Simulation summary

Task: estimate the DFT (r2SCAN) result for CrFeIr₂ [Pmmm].
Answer: colour CIELAB (L*) 84, colour CIELAB (a*) 0.00, colour CIELAB (b*) 1 and colour CIELAB (C*) 1

Q: What does r²SCAN+U give for Ba₆Y₂Fe₄O₁₅ [P2/c]?
A: The shear modulus is 45.4 GPa, the Young's modulus is 117 GPa, the Poisson ratio is 0.29, the density is 5.47 g/cm³, the hydrostatic bulk modulus is 92.9 GPa and the universal anisotropy index is 0.13.

Task: estimate the r²SCAN+rVV10 and r²SCAN result for ThSe3 [P21/m].
Answer: electron Frohlich coupling 1.16, electron polaron binding 27 meV, electron polaron mass 0.61 m_e and mean longitudinal polar phonon 22 meV

Q: What does r²SCAN+rVV10 with HSE06 band edges give for Pd₂Si(112̄1)/CuInTe₂(110) (remark: this method failed a lab check: a barrier's change between two metals on one substrate)?
A: The electron barrier is 0.407 eV and the hole barrier is 0.424 eV.

Task: estimate the hybrid DFT (HSE06) result for Na₅AuO₃ [C2/m].
Answer: theoretical least direct gap 3.68 eV

Task: estimate the DFT (r2SCAN) result for Na₂CaPbF₈ [Pmmm].
Answer: electron mass (along a) 0.93 m_e, electron mass (along b) 1.2 m_e and electron mass (along c) 1.6 m_e

Task: estimate the DFT (r2SCAN) result for La₃Cu₃Zn [Cmcm].
Answer: unscreened plasma energy of free electrons 2.63 eV, least unscreened plasma energy over polarisations 2.54 eV, lowest plasmon 11.58 eV, plasmonic quality −ε1/ε2 at 633 nm 0.67, sunlight absorbed by an opaque piece 32 % and daylight through a 10 nm film 28 %

Task: estimate the HSE06 with r²SCAN's spin-orbit shift result for 1L-MoSeTe/1L-PtSTe.
Answer: theoretical lower sheet's gap 1.23 eV and theoretical upper sheet's gap 1.59 eV

Q: What does DFT (r2SCAN) give for a chemically disordered alloy of LaY₀.₂₅In₀.₇₅O₃ [Pnma]?
A: The mean nearest neighbour distances (Y–O) is 2.24 Å and the mean nearest neighbour distances (In–O) is 2.18 Å.

Task: estimate the DFT (r2SCAN) result for Pd₇AgAs₂ [I4/mmm].
Answer: electrons per atom (filled shells, As 4p) 3.4 and band centre from the Fermi level (filled shells, As 4p) -5.15 eV

Q: What does hybrid DFT (HSE06) give for the scandium–scandium complex (Sc(Hf)–Sc(Hf)) in ordered Hf₀.₅Zr₀.₅O₂ [Pc] (an ordered alloy)?
A: The net spin moment (charge 0) is 0 μB and the net spin moment (charge -2) is 0 μB.

Task: estimate the r²SCAN+rVV10 result for Sr₈Bi₅As [I4̄].
Answer: states at the Fermi level per eV per atom of its element (Sr 4d) 0.33, states at the Fermi level per eV per atom of its element (Bi 6s) 0.007, states at the Fermi level per eV per atom of its element (Bi 6p) 1.43, states at the Fermi level per eV per atom of its element (As 4s) 0.006 and states at the Fermi level per eV per atom of its element (As 4p) 0.49